Calculated properties

r2SCAN+U gives SrV3O8 in C2/m a principal component of the electric field gradient at the strontium site of -8.73 ×10²¹ V/m², an electric field gradient asymmetry η at the strontium nucleus of 0.46, a Sr quadrupolar coupling magnitude of 64.4 MHz and a Sr NQR frequency ν$_{NQR}$ (highest line) of 10.5 MHz.
r2SCAN meta-GGA gives Sr$_2$Co$_2$GaC in Immm, no. 71 a principal component of the electric field gradient at the carbon site of -3.67 ×10²¹ V/m² and an electric field gradient asymmetry η at the carbon nucleus of 0.03.
r2SCAN+U+rVV10 gives NH$_4$FePO$_4$·H$_2$O in Pc, no. 7 a principal component of the electric field gradient at the nitrogen site of 1.18 ×10²¹ V/m², an electric field gradient asymmetry η at the nitrogen nucleus of 0.23, a N quadrupolar coupling magnitude of 0.585 MHz, a N NQR frequency ν$_{NQR}$ (highest line) of 0.473 MHz, a principal component of the electric field gradient at the iron site of 18.3 ×10²¹ V/m² and an electric field gradient asymmetry η at the iron nucleus of 0.15.
r2SCAN meta-GGA gives Cr$_2$MnAl in P4mm, no. 99 a principal component of the electric field gradient at the manganese site of -2.44 ×10²¹ V/m², an electric field gradient asymmetry η at the manganese nucleus of 0.00, a Mn quadrupolar coupling magnitude of 19.5 MHz, a Mn NQR frequency ν$_{NQR}$ (highest line) of 5.84 MHz, a principal component of the electric field gradient at the aluminum site of -0.60 ×10²¹ V/m² and an electric field gradient asymmetry η at the aluminum nucleus of 0.00.